First-principles data

PET-OMAD-S (machine-learned potential) gives CdHgSTe (P3m1) a cell volume of 118.4 Å³ and a number of formula units Z of 1. HSE06 gives NaHfS₂ (R3̄m, #166) a unit cell volume (hexagonal axes) of 232.2 Å³ and a number of atoms in the cell of 12. r2SCAN+rVV10 predicts that Ba2CuO2I (R-3m) has a unit-cell volume (hexagonal axes) of 492.1 Å³ and a number of atoms in the cell of 18. r2SCAN predicts that ScMoB₄ (Cmmm, #65) has a conventional cell volume (24 atoms) of 236.9 Å³. HISS+SOC predicts that InAl (C2/m) (remark: doubtful: it relaxed to a cell whose proportions differ from the given one's by over 8%) has a cell volume V of 85.78 Å³ and a number of atoms in the cell of 4. PBEsol predicts that CaCuBi (Pnma, #62) has a unit cell volume of 276.3 Å³ and a number of formula units Z of 4. rev-vdW-DF2 predicts that Mo₅S₄Se₆ (P3̄m1, #164) has a cell volume of 289.2 Å³ and a number of formula units Z of 1. PBEsol gives CdZn₂STeSe (Cm, #8) a unit cell volume of 595.9 Å³ and a number of atoms in the cell of 24. PBEsol predicts that Y₈C₂BiSb₃ (Amm2, #38) has a volume of the conventional unit cell of 701.9 Å³ and a number of atoms in the cell of 28. r2SCAN predicts that Nb₇MoN₈ (Pmm2, #25) has a unit cell volume (16 atoms) of 169.2 Å³. r2SCAN gives Zr₆ZnN (R3̄, #148) a unit cell volume (hexagonal axes) of 476.2 Å³ and a number of formula units Z of 3. r2SCAN gives CdZnSeTe (Cc) a unit cell volume (16 atoms) of 456.2 Å³. r2SCAN gives Ti₂Be₂C₃ (R3̄m, #166) a unit cell volume (hexagonal axes, 21 atoms) of 182.9 Å³. MACE-MPA-0 (machine-learned potential) predicts that Mn₂FeMoO₆ (R3, #146) has a volume of the conventional unit cell (hexagonal axes) of 361.8 Å³ and a number of formula units Z of 3. SevenNet-l3i5 (machine-learned potential) predicts that B2 FeSi has a conventional cell volume (2 atoms) of 21.41 Å³ and a volume per atom of 10.71 Å³. HSE06+D3 predicts that Bi₃TeI₇ (P3m1, #156) has a cell volume V (Z = 1) of 427.8 Å³. PET-MAD-S 1.6+D3(BJ) (machine-learned potential) gives Ga₂AlSb₃ (P3m1, #156) a volume of the conventional unit cell of 171.8 Å³ and a number of atoms in the cell of 6. r2SCAN gives BaHOBr (P6₃mc, #186) a cell volume (Z = 2) of 190.4 Å³. r2SCAN+rVV10 predicts that BiHfTaS6 (R3) has a volume of the unit cell (hexagonal axes) of 624.2 Å³ and a number of formula units Z of 3. r2SCAN gives CaUO₄ (R3̄m, #166) a unit cell volume (hexagonal axes) of 229.0 Å³ and a number of atoms in the cell of 18. MACE-MPA-0 (machine-learned potential) gives Ba4Al6O12Te (I-43m) a unit cell volume of 916.6 Å³ and a number of formula units Z of 2. r2SCAN predicts that Y₆Zn₃Al₂Ga (Immm, #71) has a volume of the unit cell of 550.9 Å³ and a number of atoms in the cell of 24. PBE+D3(BJ) gives HfTiMo₂S₄Te₄ (P3m1, #156) a unit cell volume of 261.1 Å³ and a number of formula units Z of 1. PBE gives α-CdSO₄ (Pmn2₁, #31) a unit cell volume (Z = 2) of 156.7 Å³. PBEsol predicts that Zr₄AlC₂P (P6̄m2, #187) has a volume of the conventional unit cell of 129.6 Å³, a number of atoms in the cell of 8 and a volume per atom of 16.20 Å³. r2SCAN+D4 gives C₄O₂S₄ (P2₁/c, #14) a unit cell volume of 336.4 Å³ and a number of formula units Z of 2. r2SCAN predicts that Zr6O2N5 (R-3m) has a unit cell volume (hexagonal axes) of 472.3 Å³ and a number of formula units Z of 3. r2SCAN+rVV10 gives Cs2Mn3Te4 (Ibam) a cell volume (36 atoms) of 1250 Å³. r2SCAN gives Eu2ScNbO6 (C2/m) a cell volume of 258.8 Å³ and a number of formula units Z of 2. r2SCAN+U+rVV10 predicts that Cr₂VI₆ (C2/m, #12) has a cell volume of 600.1 Å³ and a number of formula units Z of 2. SCAN+rVV10 gives Sc₄SiGeS₂ (I4̄m2, #119) a cell volume V of 305.1 Å³ and a number of formula units Z of 2. PBEsol gives Fr₂PtH₄ (I4/mmm, #139) a cell volume V of 339.5 Å³, a number of atoms in the cell of 14 and a volume per atom of 24.25 Å³.